Computed values

Sc3GeC in Cmcm
functional: r2SCAN
energy above hull: 49 meV/atom
cohesive energy: 5.52 eV/atom
density: 4.15 g/cm³

Be2SSe in P-4m2, +1.6% uniaxial strain along [110]
functional: PBEsol
energy relative to the unstrained cell: 1.263 meV/atom
uniaxial stress, positive in tension: 1.803 GPa

SrAs in Immm
functional: r2SCAN+rVV10
theoretical least direct gap: 0.81 eV

Ag3CuTi8 in P4/mmm
functional: r2SCAN
interband ε2 (0.5 eV): 44
interband ε2 (0.75 eV): 40
interband ε2 (1 eV): 34
interband ε2 (1.25 eV): 32
interband ε2 (1.5 eV): 33
interband ε2 (2 eV): 28

V3Ti in P4/mmm
functional: MACE-MPA-0 (machine-learned potential)
remark: without LO-TO splitting
highest zone-center phonon frequency: 193 cm⁻¹

TiNpBaO6 in P-31c
functional: r2SCAN
net magnetic moment: 0.1 μB per atom

OsInLi4O6 in C2
functional: r2SCAN
energy above hull: 21 meV/atom
cohesive energy: 4.66 eV/atom
density: 6.05 g/cm³
formation energy with spin-orbit coupling: -1.834 eV/atom

MgK2GeSe4 in I-42m
functional: r2SCAN+rVV10 shifted to the HSE06 gap
onset of direct absorption at 1 per μm: 3.51 eV
theoretical onset above band gap: 0.61 eV
onset of direct absorption at 10 per μm: 3.67 eV
direct absorption at 589 nm: 0.00 per μm
efficiency of an ideal solar cell 0.5 μm thick by direct absorption: 1.3 %

ZnMg3Ge8 in R-3m
functional: HSE06
density of states within about 0.4 eV of the Fermi level: 0.194 states/eV per atom

TiPr2O5 in Pnma
functional: r2SCAN+rVV10
remark: 4f moments left out
net magnetic moment: 0.0 μB per atom

Mg18Al11 in Cm
functional: r2SCAN
states at the Fermi level per eV per atom of its element (Al 3p): 0.29

C22H24N2O18 in P-1
functional: r2SCAN+rVV10 shifted to the HSE06 gap
refractive index at 589 nm (at 34° from b): 1.56
refractive index at 589 nm (at 51° from c): 1.85
refractive index at 589 nm (at 39° from c): 1.90

SnPbRb2Cl6 in P21/c
functional: r2SCAN shifted to the HSE06 gap + SOC
refractive index at 589 nm (along a): 2.17
refractive index at 589 nm (along b): 2.19
refractive index at 589 nm (perpendicular to the ab plane): 2.20

Bi15Po2O16Cl15 in P4mm
functional: r2SCAN+rVV10
density: 7.84 g/cm³
energy above competing phases: 41 meV/atom
cohesive energy: 3.66 eV/atom

U2Ir3Si5 in Ibam
functional: r2SCAN
electrons per atom (filled shells, Si 3p): 2.6
band centre from the Fermi level (filled shells, Si 3p): -4.27 eV

CuSc2Si in Amm2
functional: r2SCAN
elastic constant (C11): 167 GPa
elastic constant (C12): 76.8 GPa
elastic constant (C13): 60.4 GPa
elastic constant (C22): 124 GPa
elastic constant (C23): 56.0 GPa
elastic constant (C33): 185 GPa

ZnNa2SbH in P21/m, 121Sb Mössbauer spectrum
functional: r2SCAN
isomer shift against InSb (Sb): 1.20 mm/s
quadrupole coupling (Sb): -3.93 mm/s
field gradient Vzz (Sb): 8.96 ×10²¹ V/m²
field gradient's asymmetry (Sb): 0.31

AlNi12Co3 in P4/mmm
functional: r2SCAN
electrons per atom (filled shells, Co 3d): 7.7
band centre from the Fermi level (filled shells, Co 3d): -3.09 eV
electrons per atom (filled shells, Ni 3d): 8.8
band centre from the Fermi level (filled shells, Ni 3d): -2.40 eV
electrons per atom (filled shells, Al 3p): 2.5
band centre from the Fermi level (filled shells, Al 3p): -4.46 eV

HfOsP in P-62m
functional: r2SCAN
absorption of a small sphere in water (400 to 700 nm): 9.4 μm²/μm³
absorption of a small sphere in water (700 to 1350 nm): 5.2 μm²/μm³

BiAu2CaSb in P21/m
functional: r2SCAN+rVV10
mean Bader charge (Ca): 1.47 e
mean Bader charge (Au): -0.74 e
mean Bader charge (Bi): 0.06 e
mean Bader charge (Sb): -0.04 e

Cmcm ZrSi2(010) on R-3m LiCoO2(10-14)
functional: r2SCAN+rVV10
remark: this method failed a lab check: work of separation
work of separation: 2.91 J/m²

V2CoK2O7 in P-421m
functional: r2SCAN+U
isochoric specific heat at 298 K: 0.652 J/(g K)

GeSiC2 in P-6m2, P = 4.5 GPa
functional: PBEsol on HSE06 bands + SOC
electron mobility at 300 K (mean over directions): 154.8 cm²/(V s)
electron mobility at 300 K (in the basal plane): 199.1 cm²/(V s)
electron mobility at 300 K (along c): 66.20 cm²/(V s)
hole mobility at 300 K (mean over directions): 48.66 cm²/(V s)
hole mobility at 300 K (in the basal plane): 59.02 cm²/(V s)
hole mobility at 300 K (along c): 27.96 cm²/(V s)

CmCl5 in P-1
functional: r2SCAN+rVV10 shifted to the HSE06 gap
refractive index at long wavelengths: 1.79
electronic permittivity: 3.21
refractive index at 589 nm: 1.83
birefringence at long wavelengths: 0.241
birefringence at 589 nm: 0.265
Abbe number: 33

Ti3CoIr2GaAl2 in Amm2
functional: r2SCAN
field gradient Vzz (Co): 7.26 ×10²¹ V/m²
field gradient's asymmetry (Co): 0.27
quadrupole coupling size (Co): 73.8 MHz
highest NQR line (Co): 15.7 MHz
field gradient Vzz (Ga): 5.50 ×10²¹ V/m²
field gradient's asymmetry (Ga): 0.12

AcLi3P2 in P-3m1
functional: r2SCAN
energy above hull: 0.0 meV/atom
cohesive energy: 3.63 eV/atom
density: 4.49 g/cm³
formation energy with spin-orbit coupling: -1.122 eV/atom

Y2Mg3In4 in Cmce
functional: r2SCAN
interband ε2 (0.5 eV): 87
interband ε2 (0.75 eV): 46
interband ε2 (1 eV): 42
interband ε2 (1.25 eV): 38
interband ε2 (1.5 eV): 30
interband ε2 (2 eV): 22

KBPO4F in Cc
functional: r2SCAN + SOC
valence spin splitting: 2 meV
conduction spin splitting: 0.00 meV

Cr5O10P2 in P-1
functional: r2SCAN+U
mean electron effective mass: 16.00 electron masses

AgKRb2Cl4 in Cmcm
functional: r2SCAN+rVV10
hole mass (along a): 4.0 m_e
hole mass (along c): 7.3 m_e

CeSrRb2Br8 in P2/m
functional: r2SCAN+rVV10
quadrupole coupling size (Sr): 61.4 MHz
highest NQR line (Sr): 9.94 MHz

AlInCu2S4 in I-4
functional: r2SCAN
remark: without LO-TO splitting
highest zone-center phonon frequency: 425 cm⁻¹